First-principles data

| Compound | Space group | Theory | Remark | Total magnetic moment [μB per formula unit] |
|---|---|---|---|---|
| rock-salt cadmium selenide | - | DFT-PBEsol | - | 0.00 |
| PaRu2P2 | P-3m1 | DFT-r2SCAN | - | 0.00 |
| β-gallium(III) nitride | - | r2SCAN+rVV10 | - | 0.00 |
| Fe7InCN | F-43m | HISS | doubtful: the cells may be in different spin or electronic states, so their differences needn't come from the stated change; another spin order may be lower | 17.84 |
| KTcBrCl6 | C2 | r2SCAN+rVV10 | - | 0.00 |
| M-type gadolinium tantalate | - | DFT-r2SCAN | other calculations of this phase find no net moment | 7.00 |
| Ti2W4Al2C5 | R3m | DFT-r2SCAN | - | 0.00 |
| MnTiNbAu | Cmm2 | DFT-r2SCAN | another spin order may be lower | 2.76 |
| KCrS2 (potassium chromium disulfide) | Fd-3m | DFT-PBE | - | 3.0 |
| Fe4O5 | Cmcm | DFT (LDA) | in its own antiferromagnetic order | 0.00 |
| LuGaO3 | P6_3cm | DFT-r2SCAN | - | 0.00 |
| WO3 (tungsten(VI) oxide) | C2 | r2SCAN+U | - | 0.00 |
| Cs2CoH7 | Imm2 | DFT-r2SCAN | - | 0.00 |
| Cs2MnV2O6Br2 | Cmm2 | r2SCAN+U | - | 0.00 |
| L12 LaPd3 | Pm-3m | DFT-r2SCAN | - | 0.00 |
| Li5Sr2Cu3N4 | Pmmm | DFT-r2SCAN | - | 0.00 |